First-principles data

At the PBE level, TaC on nitride planes Al·Al·Al·Al·Ga·Ga·Al·Ga·Ga·Al on GaN at +0% strain, In in channel plane 2 (remark: planes in order from the GaN) shows a sheet carrier density of 0.000 10¹²/cm², a mean energy barrier height of 1.72 eV and a minimum nitride-plane buckling Δz_min of 0.58 Å.